Simulation summary

[DFT-r2SCAN] monoclinic intermetallic Ag₁₂Zn₂Ga₅ in C2/m: E above hull = 71 meV atom⁻¹, cohesion energy = 2.67 eV per atom, N(EF) = 0.29 per eV per atom, bare linear specific-heat coefficient γb = 12.9 mJ/(mol K²), ρ_calc = 9.10 g cm⁻³
[DFT-r2SCAN] monoclinic intermetallic Ca₂FeSn₂ in C2/m: E above hull = 149 meV atom⁻¹, cohesion energy = 3.52 eV per atom, N(EF) = 0.23 per eV per atom, bare linear specific-heat coefficient γb = 2.70 mJ/(mol K²), ρ_calc = 4.78 g cm⁻³, energy of formation including the spin-orbit interaction = -0.452 eV per atom
[DFT-r2SCAN] Mg3Ga3Sn in P63/m: E above hull = 136 meV atom⁻¹, cohesion energy = 2.46 eV per atom, N(EF) = 0.39 per eV per atom, bare linear specific-heat coefficient γb = 6.44 mJ/(mol K²), ρ_calc = 4.73 g cm⁻³, energy of formation including the spin-orbit interaction = -0.046 eV per atom
[DFT-r2SCAN] Hf2PdAl in P4/nmm: E above hull = 77 meV atom⁻¹, cohesion energy = 5.63 eV per atom, N(EF) = 0.57 per eV per atom, bare linear specific-heat coefficient γb = 5.40 mJ/(mol K²), ρ_calc = 11.04 g cm⁻³, energy of formation including the spin-orbit interaction = -0.530 eV per atom
[DFT-r2SCAN] rhombohedral intermetallic Sc₄MgPdZn₂ in R-3m: E above hull = 21 meV atom⁻¹, cohesion energy = 3.54 eV per atom, N(EF) = 0.64 per eV per atom, bare linear specific-heat coefficient γb = 12.16 mJ/(mol K²), ρ_calc = 4.75 g cm⁻³
[DFT-r2SCAN] CsCl-type LiAg: E above hull = 11 meV atom⁻¹, cohesion energy = 2.38 eV per atom, N(EF) = 0.28 per eV per atom, bare linear specific-heat coefficient γb = 1.30 mJ/(mol K²), ρ_calc = 6.14 g cm⁻³ [experiment: density 5.99 g/cm³ (CsCl type)]
[r2SCAN+U] Ba2V2O5 in P4/mmm: E above hull = 105 meV atom⁻¹, N(EF) = 0.28 per eV per atom, bare linear specific-heat coefficient γb = 5.94 mJ/(mol K²), ρ_calc = 5.88 g cm⁻³
[r2SCAN+U] brownmillerite Ca₂Co₂O₅ in Ima2: E above hull = 71 meV atom⁻¹, N(EF) = 0.09 per eV per atom, bare linear specific-heat coefficient γb = 1.98 mJ/(mol K²), ρ_calc = 4.32 g cm⁻³
[DFT-r2SCAN] orthorhombic intermetallic TiNbZn₄ in Pmmm: E above hull = 102 meV atom⁻¹, cohesion energy = 2.99 eV per atom, N(EF) = 0.51 per eV per atom, bare linear specific-heat coefficient γb = 7.20 mJ/(mol K²), ρ_calc = 7.37 g cm⁻³
[DFT-r2SCAN] tetragonal intermetallic ScTiAu₄Ga₂ in P4/mmm: E above hull = 82 meV atom⁻¹, cohesion energy = 4.00 eV per atom, N(EF) = 0.31 per eV per atom, bare linear specific-heat coefficient γb = 5.84 mJ/(mol K²), ρ_calc = 12.38 g cm⁻³, energy of formation including the spin-orbit interaction = -0.503 eV per atom
[r2SCAN+rVV10] orthorhombic TaMoTe₄ (tantalum molybdenum telluride) in Pmn2₁: E above hull = 6 meV atom⁻¹, cohesion energy = 4.42 eV per atom, N(EF) = 0.38 per eV per atom, bare linear specific-heat coefficient γb = 5.34 mJ/(mol K²), ρ_calc = 8.36 g cm⁻³, energy of formation including the spin-orbit interaction = -0.359 eV per atom
[DFT-r2SCAN] rhombohedral Ni₂Ge₃S₃ in R-3: E above hull = 61 meV atom⁻¹, cohesion energy = 4.05 eV per atom, N(EF) = 0.41 per eV per atom, bare linear specific-heat coefficient γb = 7.76 mJ/(mol K²), ρ_calc = 5.25 g cm⁻³
[r2SCAN+U] monoclinic Mn₃O₂F₄ in P2₁/c: E above hull = 34 meV atom⁻¹, N(EF) = 0.05 per eV per atom, bare linear specific-heat coefficient γb = 0.99 mJ/(mol K²), ρ_calc = 4.36 g cm⁻³
[DFT-r2SCAN] tetragonal intermetallic Mg₇InSn₂ in I4/mmm: E above hull = 48 meV atom⁻¹, cohesion energy = 2.24 eV per atom, N(EF) = 0.18 per eV per atom, bare linear specific-heat coefficient γb = 4.2 mJ/(mol K²), ρ_calc = 3.56 g cm⁻³, energy of formation including the spin-orbit interaction = -0.154 eV per atom
[r2SCAN+rVV10] monoclinic Tl₃CeSb₂S₆ in C2/m: E above hull = 31 meV atom⁻¹, cohesion energy = 3.76 eV per atom, N(EF) = 0.04 per eV per atom, bare linear specific-heat coefficient γb = 1.1 mJ/(mol K²), ρ_calc = 6.24 g cm⁻³, energy of formation including the spin-orbit interaction = -0.762 eV per atom
[DFT-r2SCAN] Mg2MnTi2S6 in C2/m: E above hull = 78 meV atom⁻¹, cohesion energy = 4.55 eV per atom, N(EF) = 0.26 per eV per atom, bare linear specific-heat coefficient γb = 6.7 mJ/(mol K²), ρ_calc = 3.26 g cm⁻³
[DFT-r2SCAN] Sr2MnIr4Ge3 in P-4m2: E above hull = 22 meV atom⁻¹, cohesion energy = 5.34 eV per atom, N(EF) = 0.34 per eV per atom, bare linear specific-heat coefficient γb = 8.0 mJ/(mol K²), ρ_calc = 10.79 g cm⁻³, energy of formation including the spin-orbit interaction = -0.619 eV per atom
[DFT-r2SCAN] monoclinic Ca₆Rh₂N (calcium rhodium nitride) in P2₁/c: E above hull = 45 meV atom⁻¹, cohesion energy = 3.62 eV per atom, N(EF) = 0.40 per eV per atom, bare linear specific-heat coefficient γb = 8.46 mJ/(mol K²), ρ_calc = 3.38 g cm⁻³
[DFT-r2SCAN] cubic intermetallic Ra₄Au in Pm-3m: E above hull = 0.0 meV atom⁻¹, cohesion energy = 2.18 eV per atom, N(EF) = 0.47 per eV per atom, bare linear specific-heat coefficient γb = 5.60 mJ/(mol K²), ρ_calc = 5.91 g cm⁻³, energy of formation including the spin-orbit interaction = -0.319 eV per atom
[DFT-r2SCAN] tetragonal intermetallic WPdPt₆ in P4/mmm: E above hull = 5 meV atom⁻¹, cohesion energy = 5.98 eV per atom, N(EF) = 0.75 per eV per atom, bare linear specific-heat coefficient γb = 14.08 mJ/(mol K²), ρ_calc = 19.94 g cm⁻³, energy of formation including the spin-orbit interaction = -0.192 eV per atom
[DFT-r2SCAN] Ba20Al5Ru7O44 in Pm: E above hull = 0.0 meV atom⁻¹, cohesion energy = 5.60 eV per atom, N(EF) = 0.09 per eV per atom, bare linear specific-heat coefficient γb = 16.0 mJ/(mol K²), ρ_calc = 5.94 g cm⁻³
[DFT-r2SCAN] NbMnRuGe in F-43m: E above hull = 156 meV atom⁻¹, cohesion energy = 5.20 eV per atom, N(EF) = 0.05 per eV per atom, bare linear specific-heat coefficient γb = 0.48 mJ/(mol K²), ρ_calc = 9.68 g cm⁻³
[DFT-r2SCAN] monoclinic intermetallic Cu₂Au₈In in C2/m: E above hull = 13 meV atom⁻¹, cohesion energy = 3.48 eV per atom, N(EF) = 0.28 per eV per atom, bare linear specific-heat coefficient γb = 7.2 mJ/(mol K²), ρ_calc = 16.3 g cm⁻³, energy of formation including the spin-orbit interaction = -0.068 eV per atom
[DFT-r2SCAN] tetragonal La₂Pd₄Al₃Si (lanthanum palladium aluminum silicide) in P-4m2: E above hull = 39 meV atom⁻¹, cohesion energy = 4.86 eV per atom, N(EF) = 0.64 per eV per atom, bare linear specific-heat coefficient γb = 15.0 mJ/(mol K²), ρ_calc = 6.96 g cm⁻³